ordered Sn₀.₈Ge₀.₂SSe [P3m1]; PET-OMat-S+D3(BJ) (machine-learned potential); cell volume V: 352.2 Å³; number of atoms in the cell: 15
BaSnSSe [Pmm2]; HSE06; cell volume V (Z = 1): 127.6 Å³